Computed values

| crystal | space group | method | result |
|---|---|---|---|
| Tb4CrGa6Sn6 | Im-3m, no. 229 | PBE | unit cell volume 755.1 Å³; number of formula units Z 2 |
| Li4V7O12 | P-1 | r2SCAN+U | volume of the unit cell (23 atoms) 218.0 Å³ |
| W2O3(BO3)2 | Pba2 | r2SCAN | volume of the conventional unit cell (52 atoms) 787.8 Å³; volume per atom 15.15 Å³ |
| ordered MgSe0.25S0.25Te0.5 | C2, no. 5 | PBEsol | volume of the unit cell (16 atoms) 455.2 Å³; volume per atom 28.45 Å³ |
| NbMo2 | P-3m1 | PBEsol | cell volume V 47.86 Å³; number of formula units Z 1 |
| NiPd3O8 | P-3m1, no. 164 | r2SCAN | unit cell volume (Z = 1) 137.3 Å³; volume per atom 11.44 Å³ |
| Y2NiBeSi2 | Pmm2, no. 25 | r2SCAN | unit cell volume (Z = 1) 107.5 Å³ |
| Na2Cd3SeS3 | R3m, no. 160 | PET-OMAD-S (machine-learned potential) | unit cell volume (hexagonal axes, 27 atoms) 683.4 Å³; volume per atom 25.31 Å³ |
| Mg3SSe2 | P-6m2, no. 187 | PET-OMat-S+D3(BJ) (machine-learned potential) | unit-cell volume (Z = 2) 231.5 Å³ |
| K5NiGe2O8 | P-1, no. 2 | r2SCAN+U | unit cell volume 589.8 Å³; number of formula units Z 2 |
| Rb3Ta2AsS11 | Cc, no. 9 | revPBE+D3 | unit-cell volume 1716 Å³; number of formula units Z 4 |
| In3Li5O4 | C2/m | SevenNet-0 (machine-learned potential) | cell volume 351.0 Å³; number of formula units Z 2 |
| Ba4Ag3AuSb4 | C2, no. 5 | PBEsol | volume of the unit cell 732.8 Å³; number of atoms in the cell 24 |
| Cd2ZnSeTe2 | Cm, no. 8 | HSE06 | unit cell volume (Z = 2) 370.9 Å³ |
| ordered Zr0.5Ti0.5MoN2 | Pmmm, no. 47 | SevenNet-l3i5 (machine-learned potential) | volume of the unit cell (8 atoms) 85.16 Å³ |
| Ca3N | P63/mcm, no. 193 | r2SCAN+rVV10 | cell volume 233.0 Å³; number of formula units Z 2 |
| Cd | Fm-3m, no. 225 | PBEsol | unit cell volume 82.93 Å³; number of atoms in the cell 4; volume per atom 20.73 Å³ |
| LiBa2CaBiI4 | Cmc21, no. 36 | r2SCAN | unit cell volume 1397 Å³; number of atoms in the cell 36 |
| LaAsO4 | I41/amd | vdW-DF-cx | cell volume (24 atoms) 364.5 Å³ |
| Ca2MnBr6 | R-3, no. 148 | r2SCAN+rVV10 | unit cell volume (hexagonal axes) 817.6 Å³; number of atoms in the cell 27 |
| Ca2Al6O11 | C2/m, no. 12 | r2SCAN | unit cell volume 755.4 Å³; number of formula units Z 4 |
| Rb2LuGaBr6 | R-3, no. 148 | HSE06 | unit cell volume (hexagonal axes, Z = 3) 1123 Å³ |
| Li4Tl2CSe | R-3m, no. 166 | PBE | volume of the unit cell (hexagonal axes, 24 atoms) 460.0 Å³ |
| W3Mo5N8 | P-6m2, no. 187 | r2SCAN | cell volume V 161.4 Å³; number of formula units Z 1; volume per atom 10.08 Å³ |